DFT results

* P63mc ZnO(10-10) on P63/mmc MoTe2(0001): r2SCAN+rVV10 work of separation 0.538 J/m², shortest distance across 3.02 Å, interface dipole 0.512 eV